Calculated properties

cubic InAu2Er (Fm-3m, No. 225) by DFT-r2SCAN → absorption cross section per unit volume of a small sphere in water from 400 to 700 nm 29 μm²/μm³, absorption cross section per unit volume of a small sphere in water from 700 to 1350 nm 2.8 μm²/μm³
tetragonal W3Si4 (I4/mmm, No. 139) by DFT-r2SCAN → absorption cross section per unit volume of a small sphere in water from 400 to 700 nm 8.6 μm²/μm³, absorption cross section per unit volume of a small sphere in water from 700 to 1350 nm 3.3 μm²/μm³
tetragonal Ga2InPd7 (I4/mmm, No. 139) by DFT-r2SCAN → absorption cross section per unit volume of a small sphere in water from 400 to 700 nm 19 μm²/μm³, absorption cross section per unit volume of a small sphere in water from 700 to 1350 nm 4.8 μm²/μm³
orthorhombic Ru5Ta2ScB2 (Cmmm, No. 65) by DFT-r2SCAN → absorption cross section per unit volume of a small sphere in water from 400 to 700 nm 6.6 μm²/μm³, absorption cross section per unit volume of a small sphere in water from 700 to 1350 nm 2.2 μm²/μm³
Y4Rh3Au (P4/mmm) by DFT-r2SCAN → absorption cross section per unit volume of a small sphere in water from 400 to 700 nm 25 μm²/μm³, absorption cross section per unit volume of a small sphere in water from 700 to 1350 nm 5.9 μm²/μm³
tetragonal SnGa2Sc (P4/mmm, No. 123) by DFT-r2SCAN → absorption cross section per unit volume of a small sphere in water from 400 to 700 nm 12 μm²/μm³, absorption cross section per unit volume of a small sphere in water from 700 to 1350 nm 3.4 μm²/μm³
cubic AlAuCuTi (F-43m, No. 216) by DFT-r2SCAN → absorption cross section per unit volume of a small sphere in water from 400 to 700 nm 13 μm²/μm³, absorption cross section per unit volume of a small sphere in water from 700 to 1350 nm 6.7 μm²/μm³
orthorhombic InZn2Pd5 (Pbam, No. 55) by DFT-r2SCAN → absorption cross section per unit volume of a small sphere in water from 400 to 700 nm 20 μm²/μm³, absorption cross section per unit volume of a small sphere in water from 700 to 1350 nm 3.4 μm²/μm³